| compound | symmetry | functional | result |
|---|---|---|---|
| Ca5In2Sb6 | Pbam | r2SCAN+rVV10 | volume of the unit cell 785.2 Å³; number of atoms in the cell 26 |
| trigonal Bi4P2Se3 | P-3m1, No. 164 | MACE-MPA-0+D3(BJ) (machine-learned potential) | volume of the unit cell (Z = 1) 240.0 Å³ |
| monoclinic Mo2S2SeTe | Cm, No. 8 | HSE06+D3(BJ) | volume of the unit cell 222.4 Å³; number of formula units Z 2 |
| rhombohedral bismuth triiodide | - | r2SCAN+D4 | volume of the unit cell (hexagonal axes, 24 atoms) 1060 Å³ |